Simulation summary

At the r2SCAN level, Ir4P4Sc3 (Immm) shows a Sc 3d PDOS at E_F (states/eV/Sc atom) of 0.37, an Ir 5d PDOS at E_F (states/eV/Ir atom) of 0.37 and a P 3p PDOS at E_F (states/eV/P atom) of 0.17.
According to r2SCAN shifted to the HSE06 gap, Ni3S4Tl2 (Fmmm) has a calculated offset of the absorption onset above the band gap of 0.60 eV, a direct absorption onset at α = 10 μm⁻¹ of 2.04 eV, a direct absorption coefficient at 589 nm of 12 per μm and a η_max of an ideal 0.5 μm thick solar cell (direct transitions only) of 17.5 %.